DFT results

La4SbSeS2 [P2/m, #10] was studied in r2SCAN+rVV10, where its C11 equals 126 GPa, its C12 equals 39.4 GPa, its C13 equals 57.6 GPa, its C22 equals 127 GPa, its C23 equals 58.5 GPa and its C33 equals 109 GPa.
Within r2SCAN+rVV10, a film of iridium(111) on molybdenum mononitride (0001) (remark: this method failed its lab check) is found to have an interfacial cleavage energy of 3.28 J/m², a work of adhesion (capped at twice the metal surface energy) of 3.28 J/m² and a contact angle θ of 83 deg.
Within r2SCAN meta-GGA, AuIn6Sn2 [P-62m] is found to have a DOS at E_F of 0.40 per eV per atom.
MgNi2F6 [P-31m, #162] was studied in r2SCAN+U and HSE06, where its frequency ω of the strongest infrared-active mode equals 417 cm-1, its maximum IR mode intensity equals 694 km/mol, its total integrated IR intensity equals 2087 km/mol and its max. polar LO freq. equals 559 cm-1.
Mg2Ni3Ga2 [R-3m, #166] was studied in r2SCAN meta-GGA, where its E_f equals -0.25 eV per atom.
Zr2FeHg [P4/mmm, #123] was studied in DFT-LDA, where its net magnetic moment μ equals 0.09 μB per atom.
a-As0.5Te0.33Sb0.17 was studied in r2SCAN+rVV10 (remark: a learned potential made the glass; this method failed its lab check; its conductivities tend to be low), where its thermal conductivity (Allen-Feldman, 300 K) equals 0.149 W m-1 K-1 and its thermal diffusivity coefficient at 300 K equals 0.112 mm²/s.
Zr3Ti3Ta2N2 [Fmmm, #69] was studied in r2SCAN meta-GGA, where its E_f equals -0.75 eV per atom.
Within r2SCAN meta-GGA, Co7Ni [Fm-3m] is found to have an atomic volume of 10.8 Å3/atom.
Within r2SCAN meta-GGA, La3Mg3Ir2Pt [P-62m] is found to have an imaginary dielectric function ε_2 (interband only) at 0.5 eV of 95, an imaginary dielectric function ε_2 (interband only) at 0.75 eV of 60, an imaginary dielectric function ε_2 (interband only) at 1 eV of 45, an imaginary dielectric function ε_2 (interband only) at 1.25 eV of 33, an imaginary dielectric function ε_2 (interband only) at 1.5 eV of 23 and an imaginary dielectric function ε_2 (interband only) at 2 eV of 18.
Within r2SCAN+rVV10, a-Ta0.5Ti0.3Pb0.2O2.05 (remark: a learned potential made the glass; this method failed its lab check; its conductivities tend to be low) is found to have an Allen–Feldman κ at 600 K of 0.804 W m-1 K-1.
BaMg2Sn2 [I4/mmm, #139] was studied in r2SCAN meta-GGA, where its mean Bader charge on barium atoms equals 1.26 e, its mean Bader charge on magnesium atoms equals 1.45 e and its mean Bader charge on tin atoms equals -2.08 e.
La2Fe4Co13 [R3m, #160] was studied in r2SCAN meta-GGA, where its net magnetic moment μ equals 1.71 μB per atom.
ScSn2 [I4_1/amd, #141] was studied in r2SCAN meta-GGA, where its E_f equals -0.47 eV per atom.
Within r2SCAN meta-GGA, Y4TaN5 [C2/m] is found to have an E_f of -1.79 eV per atom.
Within r2SCAN meta-GGA, ScSbO4(10-1) [P2/c, #13] is found to have a γ_surf of 1.44 J/m².
Within DFT (PBEsol), Ga2NAs [P3m1, #156] is found to have an average DOS within approximately ±0.2 eV of the Fermi level of 0.139 states/eV per atom, an intraband plasma frequency ω_p (isotropic average) of 2.633 eV, an intraband plasma energy for polarisation parallel to the basal plane of 2.917 eV, a directionally averaged resistivity–mean free path product of 41.50 10⁻¹⁶ Ω m² and an ab-plane ρ × λ of 33.69 10⁻¹⁶ Ω m².
A neutral O vacancy defect (Vac_O) (site 8 of 8) in HfSn3O8 [Cm, #8] (36-atom cell, from the pure elements) was studied in HSE06 hybrid DFT, where its defect formation enthalpy ΔH_f equals 5.03 eV.
Ra3GeO5(310) [I4/mcm, #140] was studied in r2SCAN meta-GGA (remark: perhaps lowered by a distortion), where its γ_surf equals 1.09 J/m².
La3Pd2Zn9 [Immm, #71] was studied in r2SCAN meta-GGA, where its C44 equals 23.6 GPa, its C55 equals 35.4 GPa and its C66 equals 40.1 GPa.
Within r2SCAN meta-GGA, Ba2NbO(PO4)2F [P21] (remark: signs depend on the cell's orientation) is found to have a piezoelectric coefficient d14 of 0.7 pC/N, a piezoelectric coefficient d16 of 0.6 pC/N, a piezoelectric coefficient d21 of 0.4 pC/N, a piezoelectric coefficient d22 of -1.0 pC/N, a piezoelectric coefficient d23 of 0.4 pC/N and a piezoelectric coefficient d25 of -0.9 pC/N.
MgMn3Te4 [P-4m2, #115] was studied in r2SCAN+rVV10 and PBEsol+U, where its electronic dielectric constant equals 6.43, its ε_0 − ε_∞ equals 2.07, its n equals 2.54, its optical birefringence equals 0.015, its sub-bandgap reflectance equals 0.189 and its electronic contribution to the polarizability equals 38.8 Å³ per formula unit.
beta-ZrSi [Cmcm] (+3% biaxial strain in the (010) plane) was studied in LAK (remark: doubtful), where its ⟨v_F⟩ equals 4.086 10⁵ m/s.
Within r2SCAN meta-GGA, a random alloy of Bi2O2.25S0.75 [P2_1/c, #14] (remark: The cell didn't keep the structure that is given, since its atoms moved up to 1.2 Å from their sites, so its values are those of a distorted form) is found to have an atomic volume of 20.1 Å3/atom.
Within r2SCAN+rVV10, Mg2HgCdSe4 [I-42m, #121] (at 300 K) is found to have a phonon thermal conductivity of 1.9 W m-1 K-1, an isotopically pure lattice thermal conductivity of 1.9 W m-1 K-1, a κ_lat (grain size 100 nm) of 1.3 W m-1 K-1, a lattice thermal diffusivity α_L of 1.3 mm²/s, a heat capacity at constant volume (C_v) of 1.43 MJ/(m³ K) and a C_v-weighted anharmonic phonon linewidth as % of frequency of 2.6.
Within r2SCAN meta-GGA, BaAgScF6 [P-31c, #163] is found to have a conduction-band effective mass of 0.66 m_0.
MnRhAs2 [P-3m1, #164] was studied in r2SCAN meta-GGA, where its Mn 3d orbital occupancy per atom equals 5.5, its mean energy of the filled manganese 3d states measured from the Fermi level equals -3.48 eV, its Rh 4d orbital occupancy per atom equals 8.3, its mean energy of the filled rhodium 4d states measured from the Fermi level equals -3.20 eV, its As 4s orbital occupancy per atom equals 1.7 and its mean energy of the filled arsenic 4s states measured from the Fermi level equals -11.62 eV.
Sc2Pt2Ga3Al [Cm] was studied in r2SCAN meta-GGA, where its Al-site V_zz equals 1.57 ×10²¹ V/m², its aluminum electric field gradient (EFG) asymmetry parameter equals 0.17, its unsigned quadrupole coupling constant (QCC) of Al equals 5.58 MHz and its highest Al NQR frequency equals 1.66 MHz.
a-Se-As-Ge (30 at.% As and 20 at.% Ge, balance Se) was studied in HSE06 hybrid DFT (remark: a learned potential made the glass), where its calculated gap including band-tail states equals 1.71 eV.
Rh2MnGe [P4/mmm] was studied in r2SCAN meta-GGA, where its Rh-site V_zz equals -4.99 ×10²¹ V/m², its rhodium electric field gradient (EFG) asymmetry parameter equals 0.57, its Mn-site V_zz equals -3.21 ×10²¹ V/m², its manganese electric field gradient (EFG) asymmetry parameter equals 0.00, its unsigned quadrupole coupling constant (QCC) of Mn equals 25.6 MHz and its highest Mn NQR frequency equals 7.68 MHz.
Within r2SCAN meta-GGA, CeCuAs2 [P4/nmm, #129] is found to have an E_f of -0.96 eV per atom.
Within r2SCAN+rVV10, Tl4Tb3TmS8 [R-3m, #166] is found to have a conduction-band effective mass of 0.99 m_0.